| crystal | space group | theory | N(EF) [per eV per atom] |
|---|---|---|---|
| Ni12Al3Sn | P4/mmm | r2SCAN meta-GGA | 0.56 |
| Ba2CuAu3Sn4 | P-4m2 | r2SCAN meta-GGA | 0.40 |